Simulation summary

Q: What does rev-vdW-DF2 give for tetragonal bismuth tetroxide [P4$_2$/mnm]?
A: The cell volume V is 97.83 Å³ and the number of atoms in the cell is 6.

Task: estimate the EAM (force field) result for monoclinic Co$_3$PdTi$_4$ [C2/m].
Answer: cell volume V 239.2 Å³ and number of formula units Z 2

Task: estimate the DFT (PBEsol) result for rhombohedral Al$_4$LaLi$_2$ [R$\bar{3}$m].
Answer: cell volume V (hexagonal axes, Z = 3) 410.8 Å³

Task: estimate the DFT (PBE) result for Gd3ScS6 [Pmn21].
Answer: cell volume V 428.2 Å³, number of formula units Z 2 and volume per atom 21.41 Å³